Compound & Symmetry & Method & Result \\
\hline
AgInSiSe4 & I-4 & r2SCAN+D3(BJ) & unit cell volume 354.8 Å³; number of formula units Z 2 \\
Hf$_{2}$N$_{2}$Te & Immm, no. 71 & r2SCAN & volume of the conventional unit cell (50 atoms) 957.5 Å³ \\
In$_{5}$Ga$_{2}$NSb$_{6}$ & R3m, no. 160 & PET-OMat-S (machine-learned potential) & unit cell volume (hexagonal axes) 1333 Å³; number of formula units Z 3 \\
MnFePdNi9 & P4mm & PET-OMat-S (machine-learned potential) & unit cell volume (Z = 1) 137.1 Å³ \\